Compound  Symmetry  Functional  Result
BeF4Zn  I4_1/a  DFT-r2SCAN  conventional cell volume 226.8 Å³; number of atoms in the cell 24; volume per atom 9.450 Å³
C15 Fe2Zr  -  DFT-PBE  cell volume V 347.3 Å³; number of formula units Z 8
BLiMgN2  I-4m2  DFT-PBEsol  volume of the conventional unit cell 126.3 Å³; number of formula units Z 2
Cs3Tl(SO4)2  P-3m1  DFT-r2SCAN  unit cell volume 279.7 Å³; number of formula units Z 1; volume per atom 19.98 Å³